Task: estimate the DFT-r2SCAN result for hexagonal ScMo$_2$ (space group P6$_3$/mmc).
Answer: energy above the ground-state hull 37 meV per atom, cohesion energy 5.06 eV/atom, density of states at the Fermi energy 1.07 per eV per atom, bare Sommerfeld coefficient 7.56 mJ/(mol K²) and D$_{calc}$ 7.25 g/cm3

Q: What does DFT-r2SCAN give for monoclinic Sc$_3$Zr$_2$ (space group C2/c)?
A: The energy above the ground-state hull is 19 meV per atom, the cohesion energy is 4.68 eV/atom, the density of states at the Fermi energy is 1.40 per eV per atom, the bare Sommerfeld coefficient is 16.55 mJ/(mol K²) and the D$_{calc}$ is 4.39 g/cm3.

Q: What does r2SCAN+U give for NaGa2UI8 (space group P2/m, No. 10)?
A: The energy above the ground-state hull is 176 meV per atom, the density of states at the Fermi energy is 0.50 per eV per atom, the bare Sommerfeld coefficient is 14.2 mJ/(mol K²), the D$_{calc}$ is 4.87 g/cm3 and the density of states at the Fermi level with spin-orbit coupling is 0.48 per eV per atom.

Task: estimate the DFT-r2SCAN result for NdPt3B (space group P4mm) (remark: 4f levels left out).
Answer: energy above the ground-state hull 0.0 meV per atom, density of states at the Fermi energy 0.12 per eV per atom, bare Sommerfeld coefficient 1.40 mJ/(mol K²), D$_{calc}$ 14.98 g/cm3 and SOC-corrected formation energy -0.926 eV/atom

Task: estimate the DFT-r2SCAN result for VNi3Rh (space group Cm).
Answer: energy above the ground-state hull 65 meV per atom, cohesion energy 4.98 eV/atom, density of states at the Fermi energy 1.12 per eV per atom, bare Sommerfeld coefficient 13.20 mJ/(mol K²) and D$_{calc}$ 9.43 g/cm3

Task: estimate the DFT-r2SCAN result for rhombohedral Nb$_3$Mo$_3$SnGe (space group R3).
Answer: energy above the ground-state hull 20 meV per atom, cohesion energy 5.64 eV/atom, density of states at the Fermi energy 0.38 per eV per atom, bare Sommerfeld coefficient 7.12 mJ/(mol K²), D$_{calc}$ 9.41 g/cm3 and SOC-corrected formation energy -0.228 eV/atom

Q: What does DFT-r2SCAN give for rhombohedral Bi$_6$O$_8$F (space group R$\bar{3}$)?
A: The energy above the ground-state hull is 112 meV per atom, the cohesion energy is 3.76 eV/atom, the density of states at the Fermi energy is 0.24 per eV per atom, the bare Sommerfeld coefficient is 8.5 mJ/(mol K²), the D$_{calc}$ is 9.10 g/cm3 and the SOC-corrected formation energy is -1.121 eV/atom.

Task: estimate the DFT-r2SCAN result for hexagonal Y$_3$Rh$_9$Ga$_3$Si$_2$ (space group P$\bar{6}$2m).
Answer: energy above the ground-state hull 0.0 meV per atom, cohesion energy 5.60 eV/atom, density of states at the Fermi energy 0.39 per eV per atom, bare Sommerfeld coefficient 15.5 mJ/(mol K²) and D$_{calc}$ 9.07 g/cm3